DFT results

Compound & Symmetry & Functional & Remark & net spin moment [μB per atom] \\
\hline
monoclinic KMnS$_{2}$ & C2/c & r²SCAN+rVV10 & - & 0.00 \\
tetragonal VRu$_{5}$Co$_{4}$ & P4/mmm & PBE & - & 0.72 \\
Cu2MgZrO4 & C2/m & r²SCANh & - & 0.00 \\
tetragonal CaNd$_{8}$S$_{9}$F$_{8}$ & I4mm & r2SCAN & 4f moments left out & 0.00 \\
monoclinic Ba$_{2}$Bi$_{2}$O$_{2}$Te$_{3}$ & C2/m & r²SCAN+rVV10 & - & 0.00 \\
tetragonal RbCuC$_{2}$ & P4$_{2}$/mmc & HSE06 & - & 0.00 \\
monoclinic NiCoSe$_{2}$ & Cm & r2SCAN & - & 0.00 \\
LiAl & Pm-3m & r²SCAN+rVV10 & - & 0.00 \\
rhombohedral LiAl(CO$_{3}$)$_{2}$ & R$\bar{3}$ & HSE06 & - & 0.00 \\
trigonal RuPo$_{2}$ & P$\bar{3}$1m & r²SCAN+rVV10 & - & 0.00 \\
tetragonal BaBi$_{2}$Sb & P4$_{2}$/mmc & r2SCAN & - & 0.00 \\
KFeF4 & P21/c & r²SCAN+rVV10 & - & 0.00 \\
rhombohedral ThPI & R$\bar{3}$m & rev-vdW-DF2 & - & 0.00 \\
Rb2TeI4Cl2 & I4/mmm & r2SCAN & - & 0.00 \\
trigonal BiMg$_{2}$AlSe$_{5}$ & P3m1 & r2SCAN & - & 0.00 \\
monoclinic Ba$_{2}$LaN$_{2}$Cl & Pc & r²SCAN+rVV10 & - & 0.00 \\
hexagonal SrPt$_{3}$In$_{2}$ & P6mm & r2SCAN & - & 0.00 \\
monoclinic Na$_{2}$LaSbSe$_{4}$ & P2/m & r²SCAN+rVV10 & - & 0.00 \\
LiBaZr2F11 & C2/m & r2SCAN & - & 0.00 \\
monoclinic Y$_{2}$(CO$_{3}$)$_{3}$ & C2 & r2SCAN & - & 0.00 \\
tetragonal CoSn$_{2}$ & I4/mcm & r2SCAN & - & 0.00 \\
tetragonal K$_{5}$Na$_{3}$O$_{4}$ & P$\bar{4}$2m & HSE06 & - & 0.00 \\
tetragonal Ti$_{2}$VC$_{3}$ & I4/mmm & r2SCAN & - & 0.00 \\
tetragonal BaB$_{8}$C & P4/mmm & PBE & - & 0.00 \\